Within DFT (r2SCAN), Ni5Pt2Sb (Fmmm) is found to have a bandwidth of the spin-wave dispersion of 370 meV.
V6NiSb (Pm-3) was studied in DFT (r2SCAN), where its bandwidth of the spin-wave dispersion equals 153 meV.